Calculated properties

Sr2Ca2IBr7 (space group Cm, no. 8) was studied in PET-OMat-S+D3(BJ) (machine-learned potential), where its conventional cell volume equals 853.7 Å³ and its number of formula units Z equals 2.
CoI2 (space group C2, no. 5) was studied in r2SCAN+U, where its volume of the unit cell equals 2452 Å³, its number of formula units Z equals 12 and its volume per atom equals 68.10 Å³.
Cs3CeCu2Br9 (space group P-3m1) was studied in r2SCAN+rVV10, where its unit cell volume (15 atoms) equals 476.4 Å³.
Within HSE06 hybrid DFT, Cd2HgZnS4 (space group Pmm2, no. 25) is found to have a unit-cell volume (8 atoms) of 192.7 Å³.
Within vdW-DF3-opt2, Au3Ge (space group Pm-3m, no. 221) is found to have a unit cell volume (Z = 1) of 71.56 Å³.
Ti8Ge4AlSnPb2 (space group C2/m) was studied in DFT (PBEsol), where its cell volume V equals 599.6 Å³ and its number of atoms in the cell equals 32.
Ba3La (space group Pmm2, no. 25) was studied in DFT (PBEsol), where its unit cell volume (Z = 1) equals 195.2 Å³.
Mg5CBi2 (space group C2/m, no. 12) was studied in r2SCAN+rVV10, where its unit cell volume (32 atoms) equals 667.2 Å³ and its volume per atom equals 20.85 Å³.